DFT results

| Compound | Space group | Theory | Result |
|---|---|---|---|
| Cl6Rb2SbTl | P2_1/c, monoclinic | r2SCAN+rVV10 | mean Bader basin volume (Rb) 28.7 Å³; mean Bader basin volume (Tl) 31.0 Å³; mean Bader basin volume (Sb) 18.4 Å³; mean Bader basin volume (Cl) 35.2 Å³ |
| CaO8Ti4 | P-1, triclinic | r2SCAN+U | mean Bader basin volume (Ca) 13.0 Å³; mean Bader basin volume (Ti) 7.8 Å³; mean Bader basin volume (O) 15.8 Å³ |
| InPdSr | Pbcm, orthorhombic | r2SCAN | mean Bader basin volume (Sr) 21.0 Å³; mean Bader basin volume (Pd) 28.6 Å³; mean Bader basin volume (In) 27.4 Å³ |
| SbSn2Ti6 | P-62m, hexagonal | r2SCAN | mean Bader basin volume (Ti) 13.6 Å³; mean Bader basin volume (Sn) 30.0 Å³; mean Bader basin volume (Sb) 29.4 Å³ |
| CrNi9Si2 | P4/mmm, tetragonal | r2SCAN | mean Bader basin volume (Cr) 9.5 Å³; mean Bader basin volume (Ni) 10.6 Å³; mean Bader basin volume (Si) 10.8 Å³ |
| C3Nb2Sc4Sn3 | C2/c, monoclinic | r2SCAN | mean Bader basin volume (Sc) 10.6 Å³; mean Bader basin volume (Nb) 14.9 Å³; mean Bader basin volume (Sn) 29.2 Å³; mean Bader basin volume (C) 15.2 Å³ |
| LaCrAl5 | P4/mmm | r2SCAN | mean Bader basin volume (La) 21.9 Å³; mean Bader basin volume (Cr) 19.4 Å³; mean Bader basin volume (Al) 20.0 Å³ |
| In4PtRuSr2 | Amm2, orthorhombic | r2SCAN | mean Bader basin volume (Sr) 19.7 Å³; mean Bader basin volume (Ru) 25.0 Å³; mean Bader basin volume (Pt) 28.0 Å³; mean Bader basin volume (In) 26.0 Å³ |
| Au2CuInTe4 | I-42m, tetragonal | r2SCAN+rVV10 | mean Bader basin volume (Cu) 16.7 Å³; mean Bader basin volume (Au) 28.3 Å³; mean Bader basin volume (In) 24.6 Å³; mean Bader basin volume (Te) 34.6 Å³ |
| orthorhombic BrTl | - | r2SCAN+rVV10 | mean Bader basin volume (Tl) 29.6 Å³; mean Bader basin volume (Br) 35.8 Å³ |
| Sr4CoRe2O12 | R-3m | r2SCAN+U | mean Bader basin volume (Sr) 15.8 Å³; mean Bader basin volume (Co) 8.3 Å³; mean Bader basin volume (Re) 8.4 Å³; mean Bader basin volume (O) 12.4 Å³ |
| Y2Ni2Pt | Immm | r2SCAN | mean Bader basin volume (Y) 15.2 Å³; mean Bader basin volume (Ni) 17.0 Å³; mean Bader basin volume (Pt) 26.2 Å³ |